First-principles data

formula & symmetry & method & remark & total magnetic moment per formula unit [μB] \\
\hline
NiAs-type CrSb & P63/mmc & WC & other calculations of this phase find no net moment & 2.65 \\
hexagonal TiMnSn4 & P6_222 & DFT-r2SCAN & - & 3.02 \\
trigonal LiSrInAs2 & P3m1 & DFT-r2SCAN & - & 0.00 \\
tetragonal Mg2ZnAs2 & I4_1/acd & DFT-r2SCAN & - & 0.00 \\
triclinic Ba2Fe(BO3)2 & P-1 & r2SCAN+U & - & 0.00 \\
hexagonal Tl3NbTe4 & P6_3 & r2SCAN+rVV10 & - & 0.00 \\
rhombohedral ScInO3 & R-3 & DFT-r2SCAN & - & 0.00 \\
orthorhombic Sc3NiO6 & Cmc2_1 & DFT-r2SCAN & another spin order may be lower & 3.0 \\
orthorhombic TlSr2YCu2O7 & Pmm2 & DFT-r2SCAN & - & 0.00 \\
CoCu2 & Fm-3m & optB86b-vdW & another spin order may be lower & 1.52 \\
tetragonal K3Cu6S7 & P-4m2 & DFT-r2SCAN & - & 0.00 \\
rhombohedral Fe4CoIn2 & R-3m & PBEsol+SOC & - & 10.05 \\